Compound; Symmetry; Case; Theory; Remark; Result
Hf2ZrMoO8; P-42m; -; r2SCAN meta-GGA; -; ΔHf -3.37 eV/atom
Mn₂ZnO₄; I4₁/amd; -; DFT (PBE); -; frequency of the highest optical mode at Γ with LO–TO splitting 663 cm⁻¹
Ga₂NbTi₃; P3̄m1; -; r2SCAN meta-GGA; -; "slope of ln(magnetic moment) vs. ln(volume) 5.51; bulk modulus under hydrostatic loading 136 GPa"
Mg₄S₂SeTe; Cm; -; DFT (PBEsol); -; θD from the mean sound velocity 250.0 K
CaSr₂AsCl₃; P4/mmm; -; r²SCAN+rVV10; -; cell volume per atom 30.1 Å³ per atom
V₂NiMnO₇; C2; ε = -4.5% along [001], all other strain components zero; DFT-LDA; not the ground state; net spin moment 0.40 Bohr magnetons per atom
Cu₃PtMg₂ (213̄1); R3̄m; -; r2SCAN meta-GGA; -; workfunction 3.87 eV
Ag₂PtLa₈; C2/m; -; r2SCAN meta-GGA; -; D(EF) with spin-orbit interaction 0.82 per eV per atom